Calculated properties

[r2SCAN meta-GGA] amorphous Si0.9Al0.1N1.3 in contact with 4H-SiC (remark: a learned potential made the glass): ρ (insulator) = 2.785 g cm⁻³, high-frequency dielectric constant of the insulator = 3.900
[r2SCAN meta-GGA] amorphous SiZrO4 on GaSb (remark: a learned potential made the glass; this method failed its lab check): ρ (insulator) = 3.390 g cm⁻³, high-frequency dielectric constant of the insulator = 2.972
[r2SCAN meta-GGA] amorphous Ho2O3 in contact with 4H-SiC (remark: a learned potential made the glass): ρ (insulator) = 8.359 g cm⁻³, high-frequency dielectric constant of the insulator = 3.783
[r2SCAN meta-GGA] amorphous Mg0.6Ti0.4O1.4 in contact with 4H-SiC (remark: a learned potential made the glass): ρ (insulator) = 3.265 g cm⁻³, high-frequency dielectric constant of the insulator = 3.624